1. Mg2Co2P (#127): r2SCAN meta-GGA Co 3d contribution to N(EF) in states per eV per Co atom 0.39, P 3p contribution to N(EF) in states per eV per P atom 0.16
2. HfTi2B6 (P6/mmm): r2SCAN meta-GGA ε2^inter(0.5 eV) 33, ε2^inter(0.75 eV) 37, ε2^inter(1 eV) 36, ε2^inter(1.25 eV) 34, ε2^inter(1.5 eV) 29, ε2^inter(2 eV) 23
3. Sr3GeO5 (#215): r2SCAN meta-GGA max. thickness-shear k² 10.7 %, maximum effective transverse piezoelectric stress constant of a clamped thin film 0.74 C/m2, maximum energy harvesting figure of merit 5.8 GPa
4. Sn5Se7 (#12): r2SCAN+rVV10 Sn a-axis RMS displacement at 298 K 0.169 angstrom, rms vibrational amplitude of Sn in the b direction at 298 K 0.123 angstrom, rms displacement of Sn along c at 298 K 0.152 angstrom, Se a-axis RMS displacement at 298 K 0.160 angstrom, rms vibrational amplitude of Se in the b direction at 298 K 0.110 angstrom, rms displacement of Se along c at 298 K 0.145 angstrom